Calculated properties

1. B2 AlIr (Pm-3m), -1.5% biaxial strain in the (001) plane: PBEsol minimum optical phonon frequency ω_min at the Γ point (imaginary modes negative) 295.1 1/cm
2. Cu2O (cuprous oxide) (Pn-3m), at 16 GPa: PBEsol minimum optical phonon frequency ω_min at the Γ point (imaginary modes negative) 49.65 1/cm